Computed values

| formula | space group | case | method | remark | result |
|---|---|---|---|---|---|
| Zr3SiO8 | I-42m | interstitial Zr, in the growth that favours it most | r²SCAN with HSE06 band edges | further charges may be stable | E_f(q = +5, EF = E_VBM) -10.37 eV; E_f(q = +3, EF = E_VBM) -6.45 eV; E_f(q = +2, EF = E_VBM) -3.40 eV; E_f(q = +1, EF = E_VBM) 1.26 eV; E_f(q = 0, EF = E_VBM) 6.10 eV |
| Al₂Ba₃F₁₂ | Pnnm | titanium substitutional on aluminum, in the growth environment that most promotes this defect | r²SCAN with HSE06 band edges | - | E_f(q = +1, EF = E_VBM) -4.20 eV; E_f(q = -1, EF = E_VBM) 7.25 eV; E_f(q = -2, EF = E_VBM) 16.17 eV; E_f(q = -3, EF = E_VBM) 24.19 eV |
| ordered CuGaSe₀.₅S₁.₅ | C2 | copper-on-gallium antisite, in the growth environment that most promotes this defect | r²SCAN with HSE06 band edges | further charges may be stable | E_f(q = -2, EF = E_VBM) 2.38 eV |
| SnRhS | P2₁/c | bromine substitutional on sulfur, in the growth environment that most promotes this defect | r²SCAN with HSE06 band edges | further charges may be stable | E_f(q = +1, EF = E_VBM) 1.23 eV; E_f(q = 0, EF = E_VBM) 1.57 eV |
| YSeF | P21/m | Se on F's site, site 2e at 0.55 0.25 0.04, in the growth that favours it most | r²SCAN with HSE06 band edges | - | E_f(q = +1, EF = E_VBM) 0.84 eV; E_f(q = -1, EF = E_VBM) 3.36 eV |
| columbite-type magnesium metavanadate | Pbcn | vacancy on the vanadium sublattice, in the growth environment that most promotes this defect | r²SCAN with HSE06 band edges | - | E_f(q = +1, EF = E_VBM) 5.15 eV; E_f(q = 0, EF = E_VBM) 5.97 eV; E_f(q = -1, EF = E_VBM) 8.06 eV; E_f(q = -2, EF = E_VBM) 10.36 eV; E_f(q = -4, EF = E_VBM) 15.58 eV; E_f(q = -5, EF = E_VBM) 19.24 eV |
| beta-salt of tartar | - | sodium substitutional on potassium, 4a position (0, 0, 0), optimal growth conditions for forming this defect | r²SCAN with HSE06 band edges | - | E_f(q = +1, EF = E_VBM) -1.18 eV; E_f(q = 0, EF = E_VBM) -0.04 eV; E_f(q = -1, EF = E_VBM) 5.88 eV; E_f(q = -2, EF = E_VBM) 12.35 eV |
| wurtz-stannite CdLi₂SiS₄ | - | nickel substitutional on lithium, in the growth environment that most promotes this defect | r²SCAN with HSE06 band edges | further charges may be stable | E_f(q = +2, EF = E_VBM) -1.27 eV; E_f(q = +1, EF = E_VBM) -1.23 eV; E_f(q = 0, EF = E_VBM) 0.65 eV; E_f(q = -1, EF = E_VBM) 4.10 eV |
| Zr₇Sr₂O₁₆ | R3̄ | aluminum substitutional on zirconium, Wyckoff position 18f (0.0, 0.37, 0.89), at the chemical potential limit most favorable to the defect | r²SCAN with HSE06 band edges | - | E_f(q = +2, EF = E_VBM) 0.40 eV; E_f(q = 0, EF = E_VBM) 2.40 eV; E_f(q = -1, EF = E_VBM) 3.33 eV |
| GaLiK₂F₆ | Fm3̄m | magnesium substitutional on gallium, in the growth environment that most promotes this defect | r²SCAN with HSE06 band edges | further charges may be stable | E_f(q = -1, EF = E_VBM) 3.00 eV |
| Ag3NbSe2S2 | Cmm2 | Ag vacancy, site 4c at 0.25 0.25 0.5, in the growth that favours it most | r²SCAN+rVV10 with HSE06 band edges | further charges may be stable | E_f(q = -1, EF = E_VBM) 1.35 eV |
| Y₂TeSe₂ | Immm | fluorine substitutional on selenium, in the growth environment that most promotes this defect | r²SCAN+rVV10 with HSE06 band edges | - | E_f(q = +1, EF = E_VBM) -0.29 eV; E_f(q = 0, EF = E_VBM) 1.82 eV |
| Ag2CdSiTe4 | I-42m | Ag on Cd's site, in the growth that favours it most | r²SCAN+rVV10 with HSE06 band edges | - | E_f(q = 0, EF = E_VBM) 0.47 eV; E_f(q = -1, EF = E_VBM) 0.51 eV |
| Ca₃BN₃ | P4/mmm | sulfur substitutional on nitrogen, 1c site (0.5, 0.5, 0), most favorable growth conditions for this defect | r²SCAN with HSE06 band edges | - | E_f(q = 0, EF = E_VBM) 1.31 eV |
| CuSrSF | P4/nmm | lanthanum substitutional on strontium, in the growth environment that most promotes this defect | r²SCAN with HSE06 band edges | further charges may be stable | E_f(q = +1, EF = E_VBM) -0.50 eV |
| GaMgAgSe₃ | Cm | silver-on-magnesium antisite, in the growth environment that most promotes this defect | r²SCAN+rVV10 with HSE06 band edges | - | E_f(q = +1, EF = E_VBM) 1.24 eV; E_f(q = 0, EF = E_VBM) 0.41 eV; E_f(q = -1, EF = E_VBM) 0.70 eV |
| GaBiCa₂O₆ | P2₁/c | hydrogen interstitial, assuming phase equilibrium with the bulk decomposition products | r²SCAN with HSE06 band edges | further charges may be stable | E_f(q = +1, EF = E_VBM) -1.05 eV; E_f(q = -1, EF = E_VBM) 4.86 eV |
| anti-Ruddlesden-Popper Ca₄Sb₂O | I4/mmm | interstitial antimony, in the growth environment that most promotes this defect | r²SCAN+rVV10 with HSE06 band edges | - | E_f(q = -1, EF = E_VBM) 3.26 eV |
| Cd4Te3Se | R3m | Se on Cd's site, site 3a at 0 0 0.74, in the growth that favours it most | r²SCAN+rVV10 with HSE06 band edges | further charges may be stable | E_f(q = +2, EF = E_VBM) 1.81 eV; E_f(q = +1, EF = E_VBM) 1.74 eV; E_f(q = 0, EF = E_VBM) 1.90 eV |
| WCaSr₂O₆ | I4/m | lanthanum substitutional on strontium, in the growth environment that most promotes this defect | r²SCAN with HSE06 band edges | further charges may be stable; The perfect crystal gains by a distortion that a defect or a carrier set off in another calculation, so it is probably unstable at 0 K, and these numbers are for the undistorted form | E_f(q = +1, EF = E_VBM) -3.79 eV |
| dipotassium telluride | Fm3̄m | antimony substitutional on tellurium, in the growth environment that most promotes this defect | r²SCAN+rVV10 with HSE06 band edges | - | E_f(q = +2, EF = E_VBM) 0.49 eV; E_f(q = +1, EF = E_VBM) 0.20 eV; E_f(q = 0, EF = E_VBM) 0.77 eV; E_f(q = -1, EF = E_VBM) 2.73 eV |
| cadmium oxyorthosilicate | P4/nmm | chlorine substitutional on oxygen, 2c site (0.25, 0.25, 0.89), most favorable growth conditions for this defect | r²SCAN with HSE06 band edges | further charges may be stable; Its formation energy is below zero at every Fermi level, so either the crystal takes up this defect in bulk, or a competing phase that would limit it isn't listed | E_f(q = +1, EF = E_VBM) -2.43 eV |
| tungsten tetrabromide oxide | I4 | selenium substitutional on bromine, assuming phase equilibrium with the bulk decomposition products | r²SCAN+rVV10 with HSE06 band edges | further charges may be stable | E_f(q = +2, EF = E_VBM) -0.13 eV; E_f(q = +1, EF = E_VBM) 0.33 eV; E_f(q = 0, EF = E_VBM) 1.47 eV; E_f(q = -1, EF = E_VBM) 2.65 eV |
| Sr2YSbO6 | P21/c | Mg on Y's site, in the growth that favours it most | r²SCAN with HSE06 band edges | - | E_f(q = 0, EF = E_VBM) 1.17 eV; E_f(q = -1, EF = E_VBM) 2.30 eV |